Simulation summary

Crystal  Space group  Method  Result
AgIn$_{2}$H$_{7}$  R-3m  SevenNet-0 (machine-learned potential)  conventional cell volume (hexagonal axes) 308.9 Å³; number of atoms in the cell 30
CsSrMn$_{2}$I$_{8}$  P-3  r2SCAN+U+rVV10  conventional cell volume 520.3 Å³; number of formula units Z 1; volume per atom 43.36 Å³
Ni$_{4}$FeO$_{5}$  I4/m  r2SCAN+U  conventional cell volume (Z = 2) 187.2 Å³
zinc-blende SnC  F-43m  DFT (r2SCAN)  conventional cell volume 128.7 Å³; number of atoms in the cell 8; volume per atom 16.09 Å³
CdIn$_{4}$As$_{4}$Se  R3m  DFT-PBEsol  conventional cell volume (hexagonal axes) 846.6 Å³; number of atoms in the cell 30
Cu$_{2}$GaTiS$_{4}$  I-4  MACE-MPA-0 (machine-learned potential)  conventional cell volume (Z = 2) 309.3 Å³
La$_{2}$BiTh$_{2}$SbO$_{2}$NH  Pmm2  hybrid DFT (HSE06)  conventional cell volume 213.2 Å³; number of atoms in the cell 10
BaAgBiTe$_{3}$  P2$_{1}$/m  PET-OMat-S+D3(BJ) (machine-learned potential)  conventional cell volume 401.2 Å³; number of atoms in the cell 12